At the r²SCAN shifted to the HSE06 gap level, monoclinic K₂CdPH (space group P2₁/m) shows a refractive index at 589 nm in a direction 52° from the a axis of 2.42, a refractive index at 34° from [001] at a wavelength of 589 nm of 2.65 and a b-axis refractive index at 589 nm of 2.90.
According to r²SCAN+rVV10, monoclinic CsMnS₂ (space group C2/c) has a m*_DOS (electrons) of 1.3 m0, a conduction band effective density of states N_c at room temperature of 3.7e+19 cm^-3, an energy separation to the next conduction band of the same spin of 0.10 eV, an effective mass of holes of 3.3 m0, a m*_DOS,h of 6.5 m0 and a N_v at room temperature of 4.2e+20 cm^-3.
According to r²SCAN+rVV10, Nb2S (space group P4/nmm) has a DOS(E_F) of 0.68 per eV per atom.
At the r²SCAN+rVV10 level, rhombohedral KPaP₂ (space group R-3m) shows a volume per atom of 27 Å^3/atom.
At the r²SCAN with HSE06 band edges level, crystalline MoV on amorphous HfSiO4 (remark: a learned potential made the glass; doubtful) shows a p-SBH of 4.586 eV.
At the r²SCAN level, orthorhombic SrTb₂S₄ (space group Pnma) (T = 300 K) shows a phonon thermal conductivity (κ_ph) of 2.1 W/m·K, a lattice thermal conductivity κ_pure of isotopically pure material of 2.1 W/m·K, a phonon thermal conductivity κ_ph in grains of size 100 nm of 1.5 W/m·K, a phonon thermal diffusivity of 1.4 mm²/s, a constant-volume volumetric heat capacity ρc_v of 1.56 MJ/(m³ K) and a heat-capacity-weighted phonon–phonon linewidth in per cent of frequency of 2.3.
According to r²SCAN, tetragonal Nb₅W₄ (space group I4/mmm) has a mean atoms-in-molecules (AIM) basin volume for Nb of 15.4 Å3 and a mean atoms-in-molecules (AIM) basin volume for W of 18.9 Å3.
According to dielectric-dependent PBE0, an a-Y₀.₇Ti₀.₃O₁.₆₅/GaN gate stack (remark: a learned potential made the glass) has a calculated forbidden gap width of the dielectric of 5.524 eV.
According to r²SCAN, a tetragonal Mo₂Si(312) slab (space group I4/mcm) has a surface energy γ of 2.6 J/m².
At the r²SCAN level, triclinic V₂W₂Mo₅ (space group P-1) shows an elastic tensor component C45 of -14.2 GPa, an elastic tensor component C46 of -21.7 GPa and an elastic tensor component C56 of -0.2 GPa.
At the r²SCAN level, orthorhombic Ti₄Ta₃VMn₂ (space group Amm2) shows a bulk modulus B of 171 GPa.
At the r²SCAN level, orthorhombic BaNd₂O₄ (space group Pnma) (T = 300 K) shows a κ_L along a in a single 100 nm grain of 1.7 W/m·K, a b-axis κ_ph within one 100 nm crystallite of 3.7 W/m·K and a phonon thermal conductivity in the c direction inside one 100 nm grain of 1.5 W/m·K.
According to GGA-PBEsol, an orthorhombic LuAlSi(110) slab (space group Cmcm) (14.7 Å thick film) has a vacuum work function of 4.3 eV.
At the r²SCAN level, cubic AuCr₂Se₄ (space group Fd-3m) (T = 300 K) shows a third- to second-order force ratio F_3/F_2 in percent at classical thermal displacements of 20, a Γ_4ph as a percentage of Γ_total for heat-carrying phonons of 11 and a percent of lattice heat conduction due to interband phonon tunneling of 5.
According to r²SCAN, a hexagonal Ti₃GeN₂(10-12) slab (space group P6₃/mmc) (slab: large) has a meta-GGA (r2SCAN) adsorption energy for *O of -3.307 eV.
At the r²SCAN+rVV10 level, rhombohedral CdAlSbTe (space group R3m) shows a density of 5.09 g/cc, a formation energy with respect to competing phases of 15 meV per atom and a cohesive energy per atom of 2.94 eV per atom.
According to r²SCAN, inverse perovskite barium lithium hydride has a Ba 5p orbital occupancy per atom of 6.0, a barycentre of the filled part of the Ba 5p band referenced to the valence band edge E_v of -12.11 eV, a H 1s orbital occupancy per atom of 1.6 and a barycentre of the filled part of the H 1s band referenced to the valence band edge E_v of -1.83 eV.
At the r²SCAN level, SrCaCuAs2 (space group Cmc21) shows a strontium 4d density of states at the Fermi energy per eV per strontium atom of 0.31, a calcium 3d density of states at the Fermi energy per eV per calcium atom of 0.19, a copper 3d density of states at the Fermi energy per eV per copper atom of 0.49, an arsenic 4s density of states at the Fermi energy per eV per arsenic atom of 0.012 and an arsenic 4p density of states at the Fermi energy per eV per arsenic atom of 0.84.
At the HSE level, As_{Al} in Al₂SiO₅ glass (site-to-site average) (remark: this method missed its lab check; a learned potential made the glass; HSE06 spreads holes too much in silica; only 1 of 6 sites gave a value) shows a vertical charge transition level above the VBM, charge 0 to -1 of 6.49 eV and an E_CBM − ε_vert(0→-1) of -0.72 eV.
At the r²SCAN level, orthorhombic MgZr₃N (space group Pmmm) shows a Zr 4d orbital occupancy per atom of 3.0, an occupied Zr 4d band center relative to the Fermi level of -1.81 eV, a N 2p orbital occupancy per atom of 4.0 and an occupied N 2p band center relative to the Fermi level of -5.15 eV.
According to r²SCAN+rVV10, the Ni₃Si(100) [Pm-3m]/BiOCl(001) [P4/nmm] interface has a smallest cross-interface atomic separation of 2.31 Å and an interface dipole potential of 0.471 eV.
According to r²SCAN, tetragonal VRh₄ (space group I4/m) has a frequency of the lowest Γ-point optical mode (negative values denote imaginary frequencies) of 146.2 cm⁻¹.
According to r²SCAN, tetragonal Y₂Ga₈Al (space group P4/mmm) (remark: metallic, and in good metals electrons carry most of the heat) has a B/G ratio of 2.43, a v_l of 4.26 km/s, a transverse acoustic velocity of 2.20 km/s, a mean sound velocity v_m of 2.46 km/s, a θ_D of 273 K and a κ_min of 0.67 W/m·K.
According to r²SCAN, orthorhombic RbVO₂(HPO₄) (space group Pbca) has a Rb 4p orbital occupancy per atom of 6.0, a barycentre of the filled part of the Rb 4p band referenced to the valence band edge E_v of -7.92 eV, a V 3d orbital occupancy per atom of 2.9, a barycentre of the filled part of the V 3d band referenced to the valence band edge E_v of -3.14 eV, a H 1s orbital occupancy per atom of 0.4 and a barycentre of the filled part of the H 1s band referenced to the valence band edge E_v of -7.56 eV.
At the GW (G0W0 from r²SCAN) level, monoclinic Zn₂TeSe (space group Cm) shows a calculated band gap of 2.4 eV. In experiments on ZnSe0.5Te0.5 (alloy, F-43m), the band gap is 2.12 eV.
At the r²SCAN level, orthorhombic SmAlO₃ (samarium monoaluminate) (space group Pnma) shows a Sm root mean square displacement (1D RMSD) at 0 K of 0.031 Å, an Al root mean square displacement (1D RMSD) at 0 K of 0.041 Å and an O root mean square displacement (1D RMSD) at 0 K of 0.052 Å.
At the r²SCAN level, ErRe2 (space group P63/mmc) shows a shear modulus μ of 60.2 GPa, a modulus of elasticity of 166 GPa, a Poisson's ratio ν of 0.38, a density of 16.4 g/cc, a K of 222 GPa and a universal anisotropy index (5G_V/G_R + K_V/K_R − 6) of 0.39.
At the MACE-MPA-0 (machine-learned potential) level, rhombohedral MgVCl₆ (space group R-3) shows a volume per atom of 23 Å^3/atom.
At the r²SCAN level, Hf4Fe4Si7 (space group I4/mmm) shows a hafnium 5d density of states at the Fermi energy per eV per hafnium atom of 0.46, an iron 3d density of states at the Fermi energy per eV per iron atom of 0.59 and a silicon 3p density of states at the Fermi energy per eV per silicon atom of 0.088.
According to r²SCAN, Sr2Pt4GeSb3 (space group P-4m2) has a Pt 5d orbital occupancy per atom of 9.2, an occupied Pt 5d band center relative to the Fermi level of -3.61 eV, a Ge 4s orbital occupancy per atom of 1.7, an occupied Ge 4s band center relative to the Fermi level of -8.48 eV, a Ge 4p orbital occupancy per atom of 2.9 and an occupied Ge 4p band center relative to the Fermi level of -3.42 eV.
At the PBEsol+DMFT at 600 K with a fixed double counting, paramagnetic level, orthorhombic TiFeGe (space group Pnma) (double counting: fixed, bands: pbesol, kelvin: 600) shows a paramagnetic DMFT band gap of 0.0 eV, a DMFT mass enhancement of 3.10, a DMFT Sommerfeld coefficient per mole of formula units of 49.2 mJ/(mol K²), a largest long-lived local moment along one axis in paramagnetic DMFT of 1.50 Bohr magnetons and a largest single-axis instantaneous local moment from dynamical mean-field theory of 2.14 Bohr magnetons.
At the r²SCAN+rVV10 with dielectric-dependent hybrid r²SCAN band edges level, GaP(110) [F-43m] on AgGaS₂(110) [I-42d] (remark: this method missed its lab check) shows a valence band discontinuity ΔE_v (positive if higher in GaP) of 0.74 eV and a conduction band discontinuity ΔE_c (positive if higher in GaP) of 0.39 eV.